First-principles data

Compound  Symmetry  Method  Result
intermetallic Y2PdCdAl4  Amm2  PBEsol  cell volume 308.8 Å³; number of atoms in the cell 16; volume per atom 19.30 Å³
mercury manganese bromide Hg2MnBr6  P-31m  r2SCAN+rVV10  cell volume (Z = 1) 256.4 Å³
NbReSSe3  P3m1  PBE+D3(BJ)  unit cell volume (6 atoms) 117.9 Å³
potassium lanthanum silver iodide K2LaAgI6  P-3m1  r2SCAN  cell volume (10 atoms) 453.4 Å³
calcium silver arsenide CaAgAs  P6_3/mmc  r2SCAN  volume of the conventional unit cell 134.4 Å³; number of formula units Z 2
ordered CaCuAs0.5Sb0.5  P-6m2  HSE06  unit cell volume (6 atoms) 131.6 Å³
nickel manganese thorium oxide Ni3Mn4ThO12  Im-3  r2SCAN+U  conventional cell volume 402.8 Å³; number of atoms in the cell 40
rubidium sodium cadmium oxide RbNaCdO2  C2/c  r2SCAN  unit-cell volume 359.2 Å³; number of atoms in the cell 20
barium tungsten nitride BaWN3  C2/m  r2SCAN  unit cell volume (Z = 4) 338.9 Å³
CaCuO2Br  P2221  r2SCANh  volume of the conventional unit cell (Z = 2) 194.6 Å³
In7P4As3  R3m  MACE-MPA-0 (machine-learned potential)  conventional cell volume (hexagonal axes) 1173 Å³; number of atoms in the cell 42; volume per atom 27.93 Å³
cesium rubidium lead chloride CsRbPbCl6  F-43m  LDA  unit cell volume (Z = 4) 992.7 Å³; volume per atom 27.57 Å³
ordered Zr1.5Ti1.5InC  P-4m2  SevenNet-l3i5 (machine-learned potential)  cell volume (10 atoms) 172.8 Å³
hafnium rhodium silicide Hf2Rh3Si2  Pbam  PBE  cell volume 219.1 Å³; number of atoms in the cell 14
gallium indium phosphide Ga2In5P7  Imm2  PET-OMat-S (machine-learned potential)  conventional cell volume (Z = 2) 693.0 Å³; volume per atom 24.75 Å³
Ag2AlGaSSe3  P1  LDA  conventional cell volume 180.5 Å³; number of formula units Z 1
Zn2ScNO2  Cmc2_1  MACE-MPA-0 (machine-learned potential)  volume of the conventional unit cell (Z = 4) 306.5 Å³; volume per atom 12.77 Å³
TiPt4Al3  P4/mmm  HSEsol  unit cell volume (8 atoms) 115.6 Å³; volume per atom 14.45 Å³
YS  Immm  PBE  unit cell volume 84.43 Å³; number of formula units Z 2
ordered Cd0.5Hg0.5Se  P3m1  Stillinger-Weber (force field)  unit cell volume 111.7 Å³; number of atoms in the cell 4; volume per atom 27.91 Å³
BaTiS3 (barium titanium sulfide)  R3m  SCAN  conventional cell volume (hexagonal axes) 340.7 Å³; number of atoms in the cell 15
AgCu4PtSn2  Pmm2  PBEsol  unit cell volume 119.6 Å³; number of formula units Z 1
CuAu-ordered CuInS2  P-4m2  PET-OMat-S+D3(BJ) (machine-learned potential)  cell volume V (Z = 1) 83.64 Å³; volume per atom 20.91 Å³
CdHg2Zn5S8  Pm  LDA  unit cell volume 331.3 Å³; number of formula units Z 1
Ti2O2F  C2/c  r2SCAN+U  unit cell volume (20 atoms) 232.4 Å³
intermetallic AgLa2  P4/mmm  HSE06  unit cell volume (Z = 2) 191.4 Å³
ScRu6P4  P-6m2  r2SCAN  unit-cell volume (Z = 1) 149.9 Å³
TaPdCu4  F-43m  TM  unit cell volume (24 atoms) 304.7 Å³; volume per atom 12.70 Å³
titanium iron hydride TiFeH  Pmma  PET-OMat-S (machine-learned potential)  cell volume V 56.52 Å³; number of formula units Z 2
HfTiSe4  Pc  r2SCAN  cell volume V 260.0 Å³; number of formula units Z 2
Ge5Sn  Imm2  GFN1-xTB (tight binding)  volume of the conventional unit cell 304.8 Å³; number of atoms in the cell 12
manganese vanadium oxide MnVO5  Cm  r2SCAN+U  unit cell volume (14 atoms) 179.3 Å³